Computed values

crystal & space group & functional & result \\
\hline
Mn4Sc3Ge4 & Immm, No. 71 & r2SCAN & energy above hull 10 meV/atom; cohesive energy 4.27 eV/atom; states at Fermi level 0.71 per eV per atom; unenhanced Sommerfeld coefficient 18.5 mJ/(mol K²); density 5.71 g/cm³ \\
Al5GaY6 & Cmmm, No. 65 & r2SCAN & energy above hull 59 meV/atom; cohesive energy 4.26 eV/atom; states at Fermi level 0.33 per eV per atom; unenhanced Sommerfeld coefficient 9.5 mJ/(mol K²); density 4.39 g/cm³ \\
TiZrEuSrO6 & F-43m, No. 216 & r2SCAN & energy above hull 51 meV/atom; cohesive energy 6.62 eV/atom; states at Fermi level 0.08 per eV per atom; unenhanced Sommerfeld coefficient 1.8 mJ/(mol K²); density 6.06 g/cm³ \\
RhCoP & P4/nmm, No. 129 & r2SCAN & energy above hull 47 meV/atom; cohesive energy 5.12 eV/atom; states at Fermi level 0.55 per eV per atom; unenhanced Sommerfeld coefficient 3.93 mJ/(mol K²); density 9.04 g/cm³ \\
CuCo6P4 & P-6m2, No. 187 & r2SCAN & energy above hull 19 meV/atom; cohesive energy 4.58 eV/atom; states at Fermi level 0.22 per eV per atom; unenhanced Sommerfeld coefficient 5.7 mJ/(mol K²); density 7.51 g/cm³ \\
Mn2La3N5 & Immm, No. 71 & r2SCAN & energy above hull 36 meV/atom; cohesive energy 5.41 eV/atom; states at Fermi level 0.18 per eV per atom; unenhanced Sommerfeld coefficient 4.2 mJ/(mol K²); density 6.78 g/cm³ \\
SnIn3Rh4 & I4/mmm, No. 139 & r2SCAN & energy above hull 30 meV/atom; cohesive energy 4.51 eV/atom; states at Fermi level 0.32 per eV per atom; unenhanced Sommerfeld coefficient 6.08 mJ/(mol K²); density 10.99 g/cm³; formation energy with spin-orbit coupling -0.477 eV/atom \\
MnTa4Si & P4/mcc, No. 124 & r2SCAN & energy above hull 92 meV/atom; cohesive energy 6.89 eV/atom; states at Fermi level 0.79 per eV per atom; unenhanced Sommerfeld coefficient 11.10 mJ/(mol K²); density 13.76 g/cm³; formation energy with spin-orbit coupling -0.284 eV/atom \\
CuIr2B2 & I4/mmm, No. 139 & r2SCAN & energy above hull 33 meV/atom; cohesive energy 6.30 eV/atom; states at Fermi level 0.30 per eV per atom; unenhanced Sommerfeld coefficient 3.50 mJ/(mol K²); density 14.41 g/cm³; formation energy with spin-orbit coupling -0.190 eV/atom \\
AgTlKCl4 & Cmcm, No. 63 & r2SCAN+rVV10 & energy above hull 67 meV/atom; cohesive energy 2.93 eV/atom; states at Fermi level 0.36 per eV per atom; unenhanced Sommerfeld coefficient 5.88 mJ/(mol K²); density 4.24 g/cm³; formation energy with spin-orbit coupling -1.237 eV/atom \\
Cu11Sb3 & Amm2, No. 38 & r2SCAN & energy above hull 86 meV/atom; cohesive energy 3.52 eV/atom; states at Fermi level 0.21 per eV per atom; unenhanced Sommerfeld coefficient 7.0 mJ/(mol K²); density 9.03 g/cm³; formation energy with spin-orbit coupling 0.089 eV/atom \\
Zr2As & I4/mmm & r2SCAN & energy above hull 43 meV/atom; cohesive energy 5.76 eV/atom; states at Fermi level 0.61 per eV per atom; unenhanced Sommerfeld coefficient 4.32 mJ/(mol K²); density 7.22 g/cm³ \\
AlZn11Hf & C2/m, No. 12 & r2SCAN & energy above hull 29 meV/atom; cohesive energy 2.10 eV/atom; states at Fermi level 0.22 per eV per atom; unenhanced Sommerfeld coefficient 6.6 mJ/(mol K²); density 8.07 g/cm³; formation energy with spin-orbit coupling -0.088 eV/atom \\
Ni3Ir2B2 & C2/m & r2SCAN & energy above hull 59 meV/atom; cohesive energy 5.97 eV/atom; states at Fermi level 0.78 per eV per atom; unenhanced Sommerfeld coefficient 12.81 mJ/(mol K²); density 13.59 g/cm³; formation energy with spin-orbit coupling -0.169 eV/atom \\
Sr2Ni2Ir & C2/c & r2SCAN & energy above hull 68 meV/atom; cohesive energy 4.11 eV/atom; states at Fermi level 0.51 per eV per atom; unenhanced Sommerfeld coefficient 6.05 mJ/(mol K²); density 7.34 g/cm³; formation energy with spin-orbit coupling -0.101 eV/atom \\
Al2MnTi & Cmcm, No. 63 & r2SCAN & energy above hull 149 meV/atom; cohesive energy 4.02 eV/atom; states at Fermi level 0.32 per eV per atom; unenhanced Sommerfeld coefficient 2.96 mJ/(mol K²); density 4.15 g/cm³ \\